We ran HSE06 + spin-orbit coupling on mobile holes (h⁺) in boron thiophosphate [I222, No. 23] and found that its thermopower S with 1e+18 carriers/cm³ at 900 K is 755 μV/K, its thermopower S with 1e+19 carriers/cm³ at 900 K is 557 μV/K, its thermopower S with 1e+20 carriers/cm³ at 900 K is 359 μV/K and its thermopower S with 1e+21 carriers/cm³ at 900 K is 164 μV/K.
When RbPCl6 [C2/c] is calculated with r2SCAN+rVV10, the E_hull is 0.0 meV/atom, the crystal binding energy relative to isolated atoms is 2.73 eV atom⁻¹ and the density is 2.77 g/cc.
When lead(II) selenide [I4/mmm, No. 139] is calculated with r2SCAN+rVV10, the a is 4.353 Å, the cell length c is 13.09 Å, the density is 7.665 g/cc and the average nearest-neighbor distance is 2.793 Å. Experimentally, PbSe (rock salt, Fm-3m) has a density of 8.26 g/cm³.
When BaNdGaO4 [P212121, No. 19] is calculated with r2SCAN, the dNN(Ga–O) is 1.84 Å, the dNN(Nd–O) is 2.34 Å and the dNN(Ba–O) is 2.57 Å.
We ran r2SCAN+rVV10 on Y6MnBi2 [P-62m, No. 189] and found that its V/N is 28.8 Å³ per atom.
When Pnma IrGe (101)/P-6m2 InSe (0001) is calculated with r2SCAN+rVV10 (remark: this method failed a lab check: work of separation), the work per unit area to separate the interface into two free surfaces is 0.39 J m-2.
We ran SevenNet-l3i5 (machine-learned potential) on CaPdAg4 [F-43m, No. 216] (+0.5% (111) biaxial strain) (remark: without LO-TO splitting) and found that its top zone-centre optical mode is 233 cm-1.
When L12 scandium trialuminide is calculated with r2SCAN + spin-orbit coupling (remark: The undoped crystal's own electrons and holes change the coefficient by 10 μV/K or more up to 10²¹ per cm³ at 300 K, up to 10²¹ at 600 K and up to 10²¹ at 900 K, and the second set's often at heavier doping and lower temperature too. Those values hang on the overlap, and on giving electrons and holes the same relaxation time. r2SCAN can close a real gap. HSE06 gives these bands no gap), the undoped conductivity σ divided by scattering time τ at room temperature is 720 ×10¹⁸ per Ω m s, the undoped conductivity σ divided by scattering time τ at 600 K is 720 ×10¹⁸ per Ω m s and the undoped conductivity σ divided by scattering time τ at 900 K is 710 ×10¹⁸ per Ω m s.
We ran r2SCAN on Ag4SnSe5 [I4/m] and found that its density of states at the Fermi energy including spin-orbit interaction is 0.32 per eV per atom.
When LaCu6Zn6 [Immm] is calculated with r2SCAN, the La 5d partial density of states at the Fermi level per eV per La atom is 1.58, the La 4f partial density of states at the Fermi level per eV per La atom is 0.075, the Cu 3d partial density of states at the Fermi level per eV per Cu atom is 0.11 and the Zn 3d partial density of states at the Fermi level per eV per Zn atom is 0.009.
When Pnma LaYO3(100) on P63/mmc WSe2(0001) is calculated with r2SCAN+rVV10 with HSE06 band edges, the valence band discontinuity ΔEv (positive if higher in LaYO3) is -1.55 eV and the conduction band discontinuity ΔEc (positive if higher in LaYO3) is 3.39 eV.
When SrCeO3 [Pnma] is calculated with r2SCAN, of the electrons alone, at long wavelengths, the n_max − n_min is 0.021 and the RI is 2.181.